Calculated properties

[r2SCAN+rVV10] AgGe5Te6 in C2/m: free-carrier plasma energy without interband screening = 3.70 eV, lowest unscreened intraband plasma energy over electric-field directions = 3.37 eV, lowest plasmon frequency = 5.84 eV, LSPR quality factor −ε′/ε″ (λ = 633 nm) = 0.27, solar absorptance αs (opaque) = 30 %, T_lum (film thickness 10 nm) = 9 %
[r²SCAN] Mg4AuIn2 intermetallic in I4/mmm: free-carrier plasma energy without interband screening = 6.89 eV, lowest unscreened intraband plasma energy over electric-field directions = 5.51 eV, lowest plasmon frequency = 10.84 eV, LSPR quality factor −ε′/ε″ (λ = 633 nm) = 1.3, solar absorptance αs (opaque) = 20 %, T_lum (film thickness 10 nm) = 20 %
[r2SCAN+rVV10] Cs2RbAg2Br7 in I4/mmm: free-carrier plasma energy without interband screening = 2.31 eV, lowest unscreened intraband plasma energy over electric-field directions = 0.23 eV, lowest plasmon frequency = 1.61 eV, photon-energy span of the clear window above the plasmon = 0.00 eV, solar absorptance αs (opaque) = 69 %, T_lum (film thickness 10 nm) = 91 %
[r²SCAN] SrAg2Ga2 intermetallic in I4/mmm: free-carrier plasma energy without interband screening = 6.33 eV, lowest unscreened intraband plasma energy over electric-field directions = 4.62 eV, lowest plasmon frequency = 10.69 eV, LSPR quality factor −ε′/ε″ (λ = 633 nm) = 1.5, solar absorptance αs (opaque) = 24 %, T_lum (film thickness 10 nm) = 36 %
[r²SCAN] PrNiP in P63/mmc: free-carrier plasma energy without interband screening = 3.07 eV, lowest unscreened intraband plasma energy over electric-field directions = 1.84 eV, lowest plasmon frequency = 15.82 eV, solar absorptance αs (opaque) = 54 %, T_lum (film thickness 10 nm) = 44 %, hyperbolic bandwidth = 0.00 eV
[r2SCAN+rVV10] BaLaCu2Sb2 (barium lanthanum copper antimonide) in P-3m1: free-carrier plasma energy without interband screening = 2.15 eV, lowest unscreened intraband plasma energy over electric-field directions = 0.47 eV, lowest plasmon frequency = 11.98 eV, solar absorptance αs (opaque) = 58 %, T_lum (film thickness 10 nm) = 31 %, hyperbolic bandwidth = 0.05 eV
[r²SCAN] Rh5CuZn6 intermetallic in Immm: free-carrier plasma energy without interband screening = 5.23 eV, lowest unscreened intraband plasma energy over electric-field directions = 4.82 eV, lowest plasmon frequency = 13.61 eV, LSPR quality factor −ε′/ε″ (λ = 633 nm) = 0.17, solar absorptance αs (opaque) = 39 %, T_lum (film thickness 10 nm) = 25 %
[r²SCAN] Cs7O (cesium oxide) in P-6m2: free-carrier plasma energy without interband screening = 1.64 eV, lowest plasmon frequency = 2.20 eV, photon-energy span of the clear window above the plasmon = 10.02 eV, LSPR quality factor −ε′/ε″ (λ = 633 nm) = 0.67, solar absorptance αs (opaque) = 51 %, T_lum (film thickness 10 nm) = 93 %
[r²SCAN] BaPt4In intermetallic in F-43m: free-carrier plasma energy without interband screening = 3.72 eV, lowest plasmon frequency = 11.62 eV, solar absorptance αs (opaque) = 43 %, T_lum (film thickness 10 nm) = 17 %, avg. Im ε_inter for λ from 800 to 2500 nm = 33
[r²SCAN] PrIr3B2 (praseodymium iridium boride) in P6/mmm: free-carrier plasma energy without interband screening = 4.15 eV, lowest unscreened intraband plasma energy over electric-field directions = 3.55 eV, lowest plasmon frequency = 14.16 eV, solar absorptance αs (opaque) = 46 %, T_lum (film thickness 10 nm) = 21 %, hyperbolic bandwidth = 0.00 eV
[r²SCAN] Pd5BiAs in P4/mmm: free-carrier plasma energy without interband screening = 4.53 eV, lowest unscreened intraband plasma energy over electric-field directions = 4.32 eV, lowest plasmon frequency = 19.46 eV, LSPR quality factor −ε′/ε″ (λ = 633 nm) = 0.17, solar absorptance αs (opaque) = 41 %, T_lum (film thickness 10 nm) = 23 %
[r²SCAN] Zr9Ni2P4 in P4/mbm: free-carrier plasma energy without interband screening = 2.17 eV, lowest unscreened intraband plasma energy over electric-field directions = 1.82 eV, lowest plasmon frequency = 18.32 eV, solar absorptance αs (opaque) = 46 %, T_lum (film thickness 10 nm) = 27 %, hyperbolic bandwidth = 0.00 eV
[r²SCAN] ZrRhIn2 intermetallic in I4/mmm: free-carrier plasma energy without interband screening = 3.45 eV, lowest plasmon frequency = 13.04 eV, LSPR quality factor −ε′/ε″ (λ = 633 nm) = 0.07, solar absorptance αs (opaque) = 40 %, T_lum (film thickness 10 nm) = 18 %, hyperbolic bandwidth = 0.00 eV
[r²SCAN] MgNi6As4 (magnesium nickel arsenide) in P-6m2: free-carrier plasma energy without interband screening = 3.56 eV, lowest unscreened intraband plasma energy over electric-field directions = 3.17 eV, lowest plasmon frequency = 19.14 eV, LSPR quality factor −ε′/ε″ (λ = 633 nm) = 0.02, solar absorptance αs (opaque) = 43 %, T_lum (film thickness 10 nm) = 33 %
[r²SCAN] LaCu3Au2 intermetallic in P6/mmm: free-carrier plasma energy without interband screening = 5.39 eV, lowest unscreened intraband plasma energy over electric-field directions = 4.59 eV, lowest plasmon frequency = 8.77 eV, LSPR quality factor −ε′/ε″ (λ = 633 nm) = 0.49, solar absorptance αs (opaque) = 35 %, T_lum (film thickness 10 nm) = 40 %
[r²SCAN] FePt5Cu2 in I4/mmm: free-carrier plasma energy without interband screening = 4.47 eV, lowest unscreened intraband plasma energy over electric-field directions = 4.27 eV, lowest plasmon frequency = 23.24 eV, LSPR quality factor −ε′/ε″ (λ = 633 nm) = 0.40, solar absorptance αs (opaque) = 30 %, T_lum (film thickness 10 nm) = 15 %